Computed values

Calculations on BiGaRh2S6 (#11) with DFT (r2SCAN) yield an E_hull of 3 meV/atom, a cohesive energy of 3.99 eV atom⁻¹, a crystal density of 5.61 g cm⁻³ and a ΔHf (incl. SOC) of -0.595 eV atom⁻¹. With r2SCAN+rVV10, we obtain for a (101)-oriented surface of TlCdCl3 (thallium cadmium chloride) (#62) an E_surf of 0.3 J m⁻².